Calculated properties

Rb3FeO3 (P2_1/m, #11) was studied in r2SCAN, where its magnetic moment per atom equals 0.00 Bohr magnetons per atom.

Within r2SCAN, full-Heusler Ni2HfSn (Fm-3m) is found to have a magnetic moment per atom of 0.00 Bohr magnetons per atom.

ThRuC (P4_2/mmc, #131) was studied in PBE, where its magnetic moment per atom equals 0.00 Bohr magnetons per atom.

Within PBE, ThPt3B (P4mm, #99) is found to have a magnetic moment per atom of 0.00 Bohr magnetons per atom.

Tl4Sn3Se5 (P1, #1) was studied in r2SCAN+rVV10, where its magnetic moment per atom equals 0.00 Bohr magnetons per atom.

Within r2SCAN, Chevrel phase LiMo6Se8 (remark: the magnetic order is undecided) is found to have a magnetic moment per atom of 0.03 Bohr magnetons per atom.

BaBi (Pm-3m) was studied in r2SCAN+rVV10, where its magnetic moment per atom equals 0.00 Bohr magnetons per atom.

TiGeO3 (R-3) was studied in r2SCAN, where its magnetic moment per atom equals 0.00 Bohr magnetons per atom.

Within r2SCAN, CsCuF6 (Pnnm) is found to have a magnetic moment per atom of 0.00 Bohr magnetons per atom.

Ba2CdAs2 (I4/mmm, #139) was studied in r2SCAN, where its magnetic moment per atom equals 0.00 Bohr magnetons per atom.

Within PBE, Y3Ni3Sb2Te (Imm2, #44) is found to have a magnetic moment per atom of 0.00 Bohr magnetons per atom.

Within r2SCAN, ordered Sc0.5Al0.5N (R-3m, #166) is found to have a magnetic moment per atom of 0.00 Bohr magnetons per atom.

Within r2SCAN+rVV10, BCN (Imm2, #44) is found to have a magnetic moment per atom of 0.00 Bohr magnetons per atom.

Within r2SCAN, KCo2Sb2 (I4/mmm, #139) is found to have a magnetic moment per atom of 0.72 Bohr magnetons per atom.

Ba2Ag3O4Br2 (I4/mmm, #139) was studied in rev-vdW-DF2, where its magnetic moment per atom equals 0.00 Bohr magnetons per atom.

γ-Ag3SI was studied in rev-vdW-DF2, where its magnetic moment per atom equals 0.00 Bohr magnetons per atom.